{"formula": "CGe2Si2", "sg": "R3m", "xc": "DFT (LDA)", "electronic density of states near the Fermi level (within about 0.2 eV) [states/eV per atom]": 0.140}
{"formula": "Bi1 In1 S2 Te1", "sg": "No. 11", "case": "Bi-site vacancy (VBi), growth conditions giving the lowest defect formation energy", "xc": "r²SCAN+rVV10 with HSE06 band edges", "remark": "further charges may be stable", "formation energy (charge +3, Fermi level at VBM) [eV]": -0.36, "formation energy (charge +2, Fermi level at VBM) [eV]": 0.66, "formation energy (charge +1, Fermi level at VBM) [eV]": 0.58, "formation energy (charge -1, Fermi level at VBM) [eV]": 1.95, "formation energy (charge -3, Fermi level at VBM) [eV]": 3.63}
{"formula": "ordered HfAsTe0.5S0.5", "sg": "No. 44", "xc": "DFT-r2SCAN", "EFG tensor eigenvalue Vzz for S [×10²¹ V/m²]": -1.47, "EFG asymmetry parameter η at the S site": 0.07, "unsigned quadrupole coupling constant (QCC) of S [MHz]": 2.46, "maximum sulfur nuclear quadrupole resonance (NQR) frequency [MHz]": 1.23}
{"formula": "copper magnesium aluminum selenide (Cu2MgAlSe4)", "sg": "No. 121", "xc": "DFT-r2SCAN", "EFG tensor eigenvalue Vzz for Cu [×10²¹ V/m²]": 1.75, "EFG asymmetry parameter η at the Cu site": 0.00, "unsigned quadrupole coupling constant (QCC) of Cu [MHz]": 9.32, "maximum copper nuclear quadrupole resonance (NQR) frequency [MHz]": 4.66, "EFG tensor eigenvalue Vzz for Mg [×10²¹ V/m²]": 0.31, "EFG asymmetry parameter η at the Mg site": 0.00}
{"formula": "zircon ThGeO4", "case": "holes", "xc": "r²SCAN + SOC", "Seebeck coefficient at 300 K and a carrier concentration of 1e+18 cm⁻³ [μV/K]": 733, "Seebeck coefficient at 300 K and a carrier concentration of 1e+19 cm⁻³ [μV/K]": 535, "Seebeck coefficient at 300 K and a carrier concentration of 1e+20 cm⁻³ [μV/K]": 339, "Seebeck coefficient at 300 K and a carrier concentration of 1e+21 cm⁻³ [μV/K]": 156}
{"formula": "Ag2ZnSnS4", "sg": "I-42m", "case": "Ta substituting for Sn, 1 in 4", "xc": "DFT (LDA)", "remark": "doubtful", "net magnetic moment of the simulation cell (spin only) [μ_B]": 0.470, "maximum local spin moment [μ_B]": 0.234}
{"formula": "C24H32I6N4Pb", "sg": "No. 2", "xc": "r²SCAN+rVV10", "N–H nearest-neighbor distance [Å]": 1.03, "H–C nearest-neighbor distance [Å]": 1.08, "minimum C–C interatomic distance [Å]": 1.37, "H–I nearest-neighbor distance [Å]": 2.50, "Pb–I nearest-neighbor distance [Å]": 3.20}
{"formula": "ordered W0.25Mo0.75", "sg": "No. 166", "case": "(02-21) surface, outermost layer WMo3, subsurface WMo3", "xc": "DFT-r2SCAN", "E_vac − EF [eV]": 4.63}